1. antiperovskite SnSr3O: r²SCAN conventional cell volume 136.3 Å³, number of formula units Z 1
2. Pd2CoLa6 in P-62m, hexagonal: r²SCAN conventional cell volume 248.7 Å³, number of atoms in the cell 9
3. bismuth tungstate in C2/m, monoclinic: r²SCAN conventional cell volume 498.2 Å³, number of formula units Z 4, volume per atom 13.84 Å³
4. quicklime in Pm-3m, cubic: r²SCAN0 conventional cell volume (Z = 1) 24.16 Å³